Computed values

Q: What does r2SCAN give for Ba$_2$Sc$_2$P$_2$C [I4/mmm]?
A: The unit-cell volume is 336.6 Å³ and the number of formula units Z is 2.

Task: estimate the r2SCAN result for HfCuGe [Pnma].
Answer: unit cell volume 188.4 Å³, number of formula units Z 4 and volume per atom 15.70 Å³

Task: estimate the r2SCAN result for CsRbNa$_4$P$_2$ [Pmm2].
Answer: volume of the conventional unit cell (8 atoms) 247.5 Å³

Task: estimate the SevenNet-0 (machine-learned potential) result for Pt3Pd2Ni3Si4 [Pm] (remark: doubtful: it relaxed to a cell whose proportions differ from the given one's by over 8%).
Answer: unit cell volume (12 atoms) 161.8 Å³

Q: What does r2SCAN give for Co$_{11}$Ga$_{24}$P [I4/mmm]?
A: The conventional cell volume (Z = 2) is 1068 Å³.

Q: What does r²SCAN+rVV10 give for Ba$_6$PdAs$_2$N [P2$_1$/c]?
A: The unit cell volume (20 atoms) is 688.0 Å³.

Task: estimate the PBEsol result for Bi$_4$Te$_2$Se [R-3m].
Answer: unit cell volume (hexagonal axes, Z = 3) 678.2 Å³ and volume per atom 32.29 Å³

Task: estimate the r2SCAN result for Pt$_3$Al [Pmmn].
Answer: cell volume V 119.2 Å³ and number of formula units Z 2

Q: What does SevenNet-l3i5 (machine-learned potential) give for HfNb$_2$Ni$_6$Ga$_3$ [Immm]?
A: The unit cell volume (24 atoms) is 328.5 Å³.

Task: estimate the r2SCAN result for CaMg$_3$Ag$_2$ [P6/mmm].
Answer: unit cell volume (Z = 1) 137.3 Å³

Task: estimate the PBEsol result for CuO [P4$_2$/mmc].
Answer: volume of the unit cell 42.93 Å³ and number of formula units Z 2

Task: estimate the PBE result for GaAlAsSb [P3m1].
Answer: cell volume V 106.8 Å³, number of atoms in the cell 4 and volume per atom 26.69 Å³

Task: estimate the r²SCAN+rVV10 result for Y$_3$GaTe$_2$ [C2/m].
Answer: unit-cell volume (24 atoms) 677.0 Å³ and volume per atom 28.21 Å³

Q: What does LDA give for LaCoAl$_6$ [P4/mmm]?
A: The unit cell volume (Z = 1) is 142.6 Å³ and the volume per atom is 17.82 Å³.

Q: What does PBEsol give for LaPdGe$_2$ [Cmcm]?
A: The unit cell volume is 329.0 Å³ and the number of formula units Z is 4.

Task: estimate the r²SCAN+rVV10 result for C$_7$H$_{17}$Br$_2$MnNO$_4$ [P2$_1$].
Answer: unit cell volume 620.8 Å³ and number of atoms in the cell 64

Task: estimate the PBEsol result for SrRhNiBi$_2$ [P4/nmm].
Answer: unit cell volume 226.6 Å³ and number of atoms in the cell 10

Q: What does r2SCAN give for Ta$_2$Tc$_5$Ge$_2$ [P3m1]?
A: The unit cell volume is 133.2 Å³ and the number of formula units Z is 1.

Q: What does r2SCAN give for Ba$_4$TiSnO$_8$ [Cmmm]?
A: The cell volume V is 443.5 Å³, the number of atoms in the cell is 28 and the volume per atom is 15.84 Å³.

Task: estimate the PBEsol result for FeCo7 [Fmmm].
Answer: unit cell volume (32 atoms) 335.4 Å³

Task: estimate the MACE-MPA-0 (machine-learned potential) result for BaZrSnO$_5$ [C2/c].
Answer: unit cell volume 542.4 Å³ and number of atoms in the cell 32

Task: estimate the PBEsol result for tetragonal La$_4$Ni$_3$O$_{10}$.
Answer: conventional cell volume (34 atoms) 396.0 Å³

Task: estimate the SevenNet-l3i5 (machine-learned potential) result for MgCe$_2$Cu$_2$ [P4/mbm].
Answer: unit cell volume 221.7 Å³, number of atoms in the cell 10 and volume per atom 22.17 Å³

Q: What does r2SCAN give for CsKGa$_2$S$_4$ [I422]?
A: The unit cell volume is 415.9 Å³, the number of atoms in the cell is 16 and the volume per atom is 26.00 Å³.

Q: What does r²SCAN+rVV10 give for ε-GaSe?
A: The volume of the unit cell is 196.2 Å³, the number of atoms in the cell is 8 and the volume per atom is 24.53 Å³.

Task: estimate the r2SCAN result for NbMoMnB$_2$ [P4/mbm].
Answer: unit cell volume 223.4 Å³, number of atoms in the cell 20 and volume per atom 11.17 Å³

Task: estimate the HSE06 result for YInAl$_2$ [P4/mmm].
Answer: cell volume V (4 atoms) 83.66 Å³ and volume per atom 20.92 Å³

Q: What does rev-vdW-DF2 give for Rb$_2$PdTeS [Imm2]?
A: The unit cell volume (10 atoms) is 304.7 Å³ and the volume per atom is 30.47 Å³.

Task: estimate the GFN1-xTB (tight binding) result for InGa$_3$AlN$_5$ [R3m].
Answer: conventional cell volume (hexagonal axes) 408.7 Å³ and number of formula units Z 3

Task: estimate the r²SCANh result for LaHSe [P6$_3$/mmc].
Answer: cell volume V (6 atoms) 118.6 Å³

Q: What does r2SCAN give for Sc2Ti3Sn3 [P63/mcm]?
A: The cell volume V (16 atoms) is 332.8 Å³.

Q: What does PBE give for InSbO$_2$S$_2$ [Cmmm]?
A: The unit cell volume is 216.9 Å³ and the number of formula units Z is 2.